Simulation summary

Pd2P (Fm-3m) by r2SCAN → Im ε_inter at ħω = 3 eV 5.2, Im ε_inter at ħω = 5 eV 11
Ca4Ga3Sn (Pmm2) by r2SCAN → Im ε_inter at ħω = 0.5 eV 19, Im ε_inter at ħω = 0.75 eV 14, Im ε_inter at ħω = 1 eV 15, Im ε_inter at ħω = 1.25 eV 20, Im ε_inter at ħω = 1.5 eV 17, Im ε_inter at ħω = 2 eV 17
LaN6Ti4 (Cmcm, #63) by r2SCAN → Im ε_inter at ħω = 0.5 eV 12, Im ε_inter at ħω = 0.75 eV 18, Im ε_inter at ħω = 1 eV 8.0, Im ε_inter at ħω = 1.25 eV 3.1, Im ε_inter at ħω = 1.5 eV 1.7, Im ε_inter at ħω = 2 eV 2.6
BiCa2Pt2 (C2/c, #15) by r2SCAN → Im ε_inter at ħω = 0.5 eV 32, Im ε_inter at ħω = 0.75 eV 19, Im ε_inter at ħω = 1 eV 21, Im ε_inter at ħω = 1.25 eV 17, Im ε_inter at ħω = 1.5 eV 16, Im ε_inter at ħω = 2 eV 16